DFT results

[DFT-r2SCAN] DyRuB2 (space group Pnma, #62): distance to the convex hull = 0.0 meV atom⁻¹, N(EF) = 0.63 per eV per atom, band-structure Sommerfeld coefficient γ_band = 5.92 mJ/(mol K²), ρ_calc = 9.58 g/cm³
[DFT-PBEsol] Ca2SrO3 (space group P-3m1, #164): Cp at 300 K = 132.18 J/(mol K), S(298.15 K) = 136.44 J/(mol K), directionally averaged long-wavelength refractive index = 1.971, linear birefringence (e-ray index minus o-ray index) = 0.002
[DFT-r2SCAN] Mn2Pd6Sb (space group C2/m, #12): distance to the convex hull = 72 meV atom⁻¹, cohesion energy = 4.13 eV/atom, N(EF) = 0.56 per eV per atom, band-structure Sommerfeld coefficient γ_band = 11.79 mJ/(mol K²), ρ_calc = 10.3 g/cm³, DFT+SOC formation energy = -0.391 eV/atom
[PBEsol+DMFT] Ti3Zn (space group Pm-3m, #221): Sommerfeld coefficient γ = 12.100 mJ/(mol K²)
[DFT-r2SCAN] Sr3Mg2Cu2As4 (space group P-3m1): lattice vibrational entropy at 50 K = 40 J/(mol K), lattice vibrational entropy at 100 K = 136 J/(mol K), lattice vibrational entropy at 200 K = 289 J/(mol K), lattice vibrational entropy at 298 K = 390 J/(mol K), lattice vibrational entropy at 600 K = 576 J/(mol K), lattice vibrational entropy at 1000 K = 716 J/(mol K)
[DFT-r2SCAN] VWPt6 (space group P-6m2): distance to the convex hull = 35 meV atom⁻¹, cohesion energy = 6.22 eV/atom, N(EF) = 0.54 per eV per atom, band-structure Sommerfeld coefficient γ_band = 10.16 mJ/(mol K²), ρ_calc = 19.38 g/cm³, DFT+SOC formation energy = -0.360 eV/atom
[r²SCAN+rVV10] CsEr2Ag3Te5 (space group Cmcm, #63): isochoric molar heat capacity at 50 K = 164 J/(mol K), isochoric molar heat capacity at 100 K = 235 J/(mol K), isochoric molar heat capacity at 200 K = 264 J/(mol K), isochoric molar heat capacity at 298 K = 270 J/(mol K), isochoric molar heat capacity at 600 K = 273 J/(mol K), isochoric molar heat capacity at 1000 K = 274 J/(mol K)
[DFT-r2SCAN] ordered Sn0.5Si0.5HfO4 (space group C2/m, #12): lowest q = 0 optical phonon frequency ν_opt (minus sign if imaginary) = 72.07 1/cm, average linear CTE at 300 K = 4.174 ppm/°C, Grüneisen constant γ at 300 K = 1.071, Cp at 300 K = 108.48 J/(mol K), S(298.15 K) = 99.00 J/(mol K)
[DFT-r2SCAN] ZrCu3Si2 (space group C2/m, #12): distance to the convex hull = 34 meV atom⁻¹, cohesion energy = 4.85 eV/atom, N(EF) = 0.25 per eV per atom, band-structure Sommerfeld coefficient γ_band = 3.60 mJ/(mol K²), ρ_calc = 6.69 g/cm³
[PBEsol+DMFT] corundum-type V2O3 (space group R-3c, #167): Sommerfeld coefficient γ = 79.40 mJ/(mol K²)
[PBEsol+DMFT] TaRu (space group P4/mmm, #123), under 12 GPa: Sommerfeld coefficient γ = 4.738 mJ/(mol K²)
[DFT-r2SCAN] SrRu2P2 (space group I4/mmm): lattice vibrational entropy at 50 K = 13.0 J/(mol K), lattice vibrational entropy at 100 K = 43.0 J/(mol K), lattice vibrational entropy at 200 K = 98.0 J/(mol K), lattice vibrational entropy at 298 K = 140.0 J/(mol K), lattice vibrational entropy at 600 K = 221.5 J/(mol K), lattice vibrational entropy at 1000 K = 284.0 J/(mol K)
[r²SCAN+DMFT at 600 K with a fixed double counting] Sr3Ni4In4 (space group I-43m, #217): magnetic-ion character at the poorer band edge in DMFT, set to 0 if gapless or if a wide band determines the gap = 0.00 %, electronic heat capacity coefficient by DMFT = 15.5 mJ/(mol K²)
[DFT-r2SCAN] ScPd2Cu (space group Fm-3m, #225): distance to the convex hull = 78 meV atom⁻¹, cohesion energy = 4.67 eV/atom, N(EF) = 0.59 per eV per atom, band-structure Sommerfeld coefficient γ_band = 5.60 mJ/(mol K²), ρ_calc = 8.75 g/cm³
[PBEsol+DMFT] NbS (space group P-6m2, #187), uniaxially strained by -0.75% along [1-100]: Sommerfeld coefficient γ = 3.644 mJ/(mol K²)
[DFT-r2SCAN] BaMg6Au4 (space group P-6m2, #187): distance to the convex hull = 3 meV atom⁻¹, cohesion energy = 2.93 eV/atom, N(EF) = 0.49 per eV per atom, band-structure Sommerfeld coefficient γ_band = 12.8 mJ/(mol K²), ρ_calc = 7.47 g/cm³, DFT+SOC formation energy = -0.587 eV/atom
[DFT-r2SCAN] La2YMg6 (space group P6/mmm, #191): distance to the convex hull = 41 meV atom⁻¹, cohesion energy = 2.57 eV/atom, N(EF) = 0.79 per eV per atom, band-structure Sommerfeld coefficient γ_band = 16.83 mJ/(mol K²), ρ_calc = 3.41 g/cm³
[r²SCAN+U] Ba3MnSn2O9 (space group P-3m1): lattice vibrational entropy at 50 K = 20 J/(mol K), lattice vibrational entropy at 100 K = 84 J/(mol K), lattice vibrational entropy at 200 K = 224 J/(mol K), lattice vibrational entropy at 298 K = 338 J/(mol K), lattice vibrational entropy at 600 K = 573 J/(mol K), lattice vibrational entropy at 1000 K = 758 J/(mol K)
[DFT-r2SCAN] Ba5AgZn4 (space group P4/mmm, #123): distance to the convex hull = 35 meV atom⁻¹, cohesion energy = 2.07 eV/atom, N(EF) = 0.89 per eV per atom, band-structure Sommerfeld coefficient γ_band = 21.0 mJ/(mol K²), ρ_calc = 5.15 g/cm³
[r²SCAN+rVV10] amorphous Ta0.42Ti0.27Zr0.21Hf0.1O2.21 (remark: a learned potential made the glass): lattice vibrational entropy at 300 K = 2.30 k_B per atom, ZPE = 71.9 meV atom⁻¹
[DFT-r2SCAN] Y2MnCuC (space group P4/mmm): distance to the convex hull = 16 meV atom⁻¹, cohesion energy = 4.89 eV/atom, N(EF) = 0.40 per eV per atom, band-structure Sommerfeld coefficient γ_band = 4.70 mJ/(mol K²), ρ_calc = 5.48 g/cm³
[r²SCAN+U] Ba2BiFeO6 (space group Fm-3m, #225): lattice vibrational entropy at 50 K = 19 J/(mol K), lattice vibrational entropy at 100 K = 73 J/(mol K), lattice vibrational entropy at 200 K = 176 J/(mol K), lattice vibrational entropy at 298 K = 256 J/(mol K), lattice vibrational entropy at 600 K = 416 J/(mol K), lattice vibrational entropy at 1000 K = 540 J/(mol K)
[DFT-r2SCAN] La2FePdSi4 (space group Amm2, #38): distance to the convex hull = 70 meV atom⁻¹, cohesion energy = 5.15 eV/atom, N(EF) = 0.58 per eV per atom, band-structure Sommerfeld coefficient γ_band = 11.04 mJ/(mol K²), ρ_calc = 6.00 g/cm³
[DFT-r2SCAN] NiPd4Ag2 (space group Cmmm): distance to the convex hull = 44 meV atom⁻¹, cohesion energy = 3.84 eV/atom, N(EF) = 0.55 per eV per atom, band-structure Sommerfeld coefficient γ_band = 9.03 mJ/(mol K²), ρ_calc = 10.91 g/cm³
[PBEsol+DMFT] (10-10) Ag2V3S6Te surface (space group P-62m, #189), film thickness 4.7 Å: Sommerfeld coefficient γ = 26.71 mJ/(mol K²)
[PBEsol+DMFT] Hf4ZrTi3O4 (space group Cm): Sommerfeld coefficient γ = 9.00 mJ/(mol K²)
[PBEsol+DMFT] TiTaAl2 (space group P2/m, #10): Sommerfeld coefficient γ = 10.084 mJ/(mol K²)
[r²SCAN+rVV10] ordered AgIn0.5Ga0.5Te2 (space group I-4, #82): lattice vibrational entropy at 50 K = 40.0 J/(mol K), lattice vibrational entropy at 100 K = 85.6 J/(mol K), lattice vibrational entropy at 200 K = 146.4 J/(mol K), lattice vibrational entropy at 298 K = 184.4 J/(mol K), lattice vibrational entropy at 600 K = 253.2 J/(mol K), lattice vibrational entropy at 1000 K = 303.6 J/(mol K)
[DFT-r2SCAN] Eu8In3 (space group P-1, #2): distance to the convex hull = 0.0 meV atom⁻¹, cohesion energy = 2.64 eV/atom, N(EF) = 0.68 per eV per atom, band-structure Sommerfeld coefficient γ_band = 17.7 mJ/(mol K²), ρ_calc = 6.71 g/cm³
[DFT-r2SCAN] Cr2Rh9Cu (space group P4/mmm, #123): distance to the convex hull = 19 meV atom⁻¹, cohesion energy = 5.07 eV/atom, N(EF) = 1.04 per eV per atom, band-structure Sommerfeld coefficient γ_band = 29.4 mJ/(mol K²), ρ_calc = 11.25 g/cm³
[DFT-r2SCAN] NpB2 (space group P6/mmm, #191): distance to the convex hull = 0.0 meV atom⁻¹, cohesion energy = 6.13 eV/atom, N(EF) = 0.59 per eV per atom, band-structure Sommerfeld coefficient γ_band = 4.17 mJ/(mol K²), ρ_calc = 12.37 g/cm³, DFT+SOC formation energy = -0.574 eV/atom; vs expt.: density 12.47 g/cm³ (hexagonal, theoretical density from lattice)
[DFT-r2SCAN] Sc2CuGa3 (space group P3m1, #156): distance to the convex hull = 0.0 meV atom⁻¹, cohesion energy = 4.04 eV/atom, N(EF) = 0.17 per eV per atom, band-structure Sommerfeld coefficient γ_band = 2.46 mJ/(mol K²), ρ_calc = 5.84 g/cm³